* FeZn2 [I41/amd]: DFT-PBEsol net moment 2.14 μB per formula unit
* FeCoS2 [R-3m]: WC (remark: another spin order may be lower) net moment 3.09 μB per formula unit
* Cu2NiO3 [Cmmm]: r2SCAN+U net moment 0.00 μB per formula unit
* Na3CuNb4O12 [R-3]: DFT (r2SCAN) net moment 0.00 μB per formula unit
* LaSm3O6 [Cm]: DFT (r2SCAN) (remark: 4f moments left out) net moment 0.00 μB per formula unit
* Mn6Si2B [P-62m]: DFT (r2SCAN) net moment 17.71 μB per formula unit
* ZnGeO3 [C2/m]: hybrid DFT (HSE06) net moment 0.00 μB per formula unit
* CsLa2CuTeSe3 [Cmcm]: DFT (r2SCAN) net moment 0.00 μB per formula unit
* CsSiTe2 [P1]: DFT (r2SCAN) net moment 0.00 μB per formula unit
* NaFe4Sb12 [Im-3]: DFT (r2SCAN) net moment 0.00 μB per formula unit
* Ge2Te5 [R-3m]: r2SCAN+rVV10 net moment 0.00 μB per formula unit
* D03 Mn3Si: r2SCAN+rVV10 (remark: doubtful: the run may have ended in a false, metastable or unconverged electronic or spin state) net moment 3.00 μB per formula unit
* Lu3Au3Sb4 [I-43d]: r2SCAN+rVV10 net moment 0.00 μB per formula unit
* chalcopyrite MnSiP2: r2SCAN+rVV10 net moment 0.00 μB per formula unit
* infinite-layer SrCuO2: DFT (r2SCAN) net moment 0.00 μB per formula unit
* Cd3In4Se9 [C2]: r2SCAN+rVV10 net moment 0.00 μB per formula unit
* Th2CSb [R-3m]: DFT (r2SCAN) net moment 0.00 μB per formula unit
* NbTeSe4 [Cmc21]: optB86b-vdW net moment 0.00 μB per formula unit
* Mn3Fe2B2 [C2/c]: DFT (r2SCAN) (remark: the magnetic order is undecided) net moment 13.28 μB per formula unit
* TlOH [P-3m1]: rev-vdW-DF2 net moment 0.00 μB per formula unit
* Cs3Bi2PuS6 [C2/m]: r2SCAN+rVV10 net moment 5.00 μB per formula unit
* hexagonal Pd2Ge [P-62m]: HSE06+D3 net moment 0.00 μB per formula unit
* fluorite ThO2: r2SCAN+rVV10 net moment 0.00 μB per formula unit
* PtGaSi [F-43m]: DFT-PBE net moment 0.00 μB per formula unit